| Compound | Symmetry | Method | Result |
|---|---|---|---|
| monoclinic AuPt$_{3}$Pd$_{4}$ | #12 | r²SCAN | ⟨q$_{Bader}$⟩(Pd) 0.13 e; ⟨q$_{Bader}$⟩(Pt) -0.13 e; ⟨q$_{Bader}$⟩(Au) -0.11 e |
| monoclinic Al$_{2}$SrO$_{4}$ | - | r²SCAN | ⟨q$_{Bader}$⟩(Sr) 1.66 e; ⟨q$_{Bader}$⟩(Al) 2.56 e; ⟨q$_{Bader}$⟩(O) -1.69 e |
| monoclinic Al$_{3}$GaAu$_{2}$Ca$_{2}$ | #8 | r²SCAN | ⟨q$_{Bader}$⟩(Ca) 1.36 e; ⟨q$_{Bader}$⟩(Au) -2.65 e; ⟨q$_{Bader}$⟩(Ga) -0.32 e; ⟨q$_{Bader}$⟩(Al) 0.97 e |
| triclinic C$_{19}$H$_{13}$N$_{3}$ | #2 | r2SCAN+rVV10 | ⟨q$_{Bader}$⟩(N) -0.51 e |
| orthorhombic GaAg$_{3}$Ba | #74 | r²SCAN | ⟨q$_{Bader}$⟩(Ba) 1.32 e; ⟨q$_{Bader}$⟩(Ag) -0.44 e; ⟨q$_{Bader}$⟩(Ga) -0.01 e |
| trigonal PuCdKCl$_{6}$ | #163 | r2SCAN+U | ⟨q$_{Bader}$⟩(K) 0.89 e; ⟨q$_{Bader}$⟩(Cd) 1.24 e; ⟨q$_{Bader}$⟩(Pu) 2.08 e; ⟨q$_{Bader}$⟩(Cl) -0.70 e |
| La2PdPt4Zn3 | P-4m2 | r²SCAN | ⟨q$_{Bader}$⟩(La) 1.68 e; ⟨q$_{Bader}$⟩(Pd) -0.34 e; ⟨q$_{Bader}$⟩(Pt) -1.01 e; ⟨q$_{Bader}$⟩(Zn) 0.34 e |
| Ba3Ru2OsO9 | R-3m | r²SCAN | ⟨q$_{Bader}$⟩(Ba) 1.63 e; ⟨q$_{Bader}$⟩(Ru) 1.62 e; ⟨q$_{Bader}$⟩(Os) 2.09 e; ⟨q$_{Bader}$⟩(O) -1.14 e |
| orthorhombic CuRbS | #62 | r2SCAN+rVV10 | ⟨q$_{Bader}$⟩(Rb) 0.81 e; ⟨q$_{Bader}$⟩(Cu) 0.25 e; ⟨q$_{Bader}$⟩(S) -1.07 e |
| tetragonal AgSc$_{2}$Si$_{2}$ | #127 | r²SCAN | ⟨q$_{Bader}$⟩(Sc) 1.52 e; ⟨q$_{Bader}$⟩(Ag) -0.79 e; ⟨q$_{Bader}$⟩(Si) -1.13 e |
| Na2AgCeBr8 | P-1 | r2SCAN+rVV10 | ⟨q$_{Bader}$⟩(Na) 0.87 e; ⟨q$_{Bader}$⟩(Ag) 0.66 e; ⟨q$_{Bader}$⟩(Ce) 2.05 e; ⟨q$_{Bader}$⟩(Br) -0.56 e |
| monoclinic NpRb$_{2}$Br$_{4}$F$_{2}$ | #12 | r2SCAN+U | ⟨q$_{Bader}$⟩(Rb) 0.88 e; ⟨q$_{Bader}$⟩(Np) 2.43 e; ⟨q$_{Bader}$⟩(Br) -0.69 e; ⟨q$_{Bader}$⟩(F) -0.72 e |